First-principles data

1. Li2CrVO4 in R-3m, rhombohedral: r2SCAN+U largest atomic moment 2.42 μB, magnetisation 0.00 T, lead of parallel spins over the best other order -47.2 meV per magnetic atom
2. Cu2MnFeS4 in Pmn21, orthorhombic: r2SCAN largest atomic moment 3.94 μB, magnetisation 0.00 T, size of the spin polarisation at Fermi level 0.0 %, lead of parallel spins over the best other order -163.7 meV per magnetic atom